formula; symmetry; theory; remark; result
BaTb₂O₄; Cmcm, no. 63; r2SCAN; 4f moments left out; net moment 0.00 μB/formula unit
NaCrSe2; C2/m; mBJ; not the ground state; net magnetic moment 0.00 μB/formula unit
LaZnSiSb; P4/nmm, no. 129; r2SCAN+rVV10; -; magnetic moment per formula unit 0.00 μB
La8RhSb2; C2/m; r2SCAN; -; net magnetic moment 0.00 μB per formula unit
Sc₃TiO; Pm3̄m, no. 221; SCAN; not the ground state; magnetic moment 3.39 μB per formula unit
Hf7Nb42Ge23; Pm; r2SCAN; -; total spin moment 0.00 μB per formula unit
hexagonal Laves phase TaV₂; -; PBE; -; magnetic moment per formula unit 0.00 μB
Ba3Sc2O6; I4/mmm; r2SCAN; -; magnetic moment per formula unit 0.00 μB
La3FeNiAu2; Cm; r2SCAN; not the ground state; magnetic moment per formula unit 2.09 μB
L12 HfAl₃; -; r2SCAN; -; total magnetic moment 0.00 μB/formula unit
Cs4SnGe8; Cm; r2SCAN; -; total magnetic moment 0.00 μB per formula unit
Be₅O₄Te; P4̄2₁m, no. 113; HSEsol; -; net magnetic moment 0.00 μB per formula unit
Ni6GeTe2; I4mm; r2SCAN; -; net moment 0.25 μB/formula unit
Cr₂OF₅; C2, no. 5; r2SCAN+U+rVV10; the magnetic order is undecided; magnetic moment 5.00 μB per formula unit
MnCo10B3; Fm-3m; r2SCAN; -; net magnetic moment 17.42 μB per formula unit
FeRuSb; F4̄3m, no. 216; r2SCAN; -; magnetic moment 3.0 μB/formula unit
V₃Co₂NiSi₃; P3m1, no. 156; r2SCAN; another spin order may be lower; net magnetic moment 0.97 μB per formula unit
Mn₃Ti(PO₄)₄; Pm, no. 6; r2SCAN+U; -; magnetic moment 5.00 μB per formula unit
ErCuO₂; R3̄m, no. 166; HSE06; 4f moments left out; total magnetization per formula unit 0.00 μ_B
Sr₂CrRuO₆; R3̄, no. 148; r2SCAN; -; net moment 0.00 μB/formula unit
Sr₃SCl₄; P6₃mc, no. 186; r2SCAN; -; net moment per formula unit 0.00 μB
Sc₃CoPt₂; Cmmm, no. 65; r2SCAN; -; total spin moment 1.05 μB/formula unit
CaIn₂TiO₆; Pca2₁, no. 29; r2SCAN; -; net moment per formula unit 0.00 μB
Ca₄TiO₅; Cmcm, no. 63; r2SCAN+U; -; total spin moment per formula unit 0.00 μB
LiSnBr₃; R3c, no. 161; r2SCAN+rVV10; -; net magnetic moment 0.00 μB per formula unit
Rb₂ZnO₂; Ibam, no. 72; r2SCAN+rVV10; -; net magnetic moment 0.00 μB per formula unit
VCu3P2; Cm; r2SCAN+rVV10; the magnetic order is undecided; magnetic moment 0.09 μB/formula unit
YScAs; I4/mmm, no. 139; PBE; -; total magnetic moment 0.53 μB per formula unit
Y₁₂Ni₆Ag; Im3̄, no. 204; r2SCAN; -; total magnetization per formula unit 3.54 μ_B
NaCa₂IO₆; P2₁/c, no. 14; r2SCAN+rVV10; -; total spin moment 0.00 μB per formula unit
Zr₇As₈; Fm3̄m, no. 225; r2SCAN; -; total spin moment per formula unit 0.00 μB
ScNi₅; Cmmm, no. 65; vdW-DF-cx; -; net magnetic moment 0.95 μB per formula unit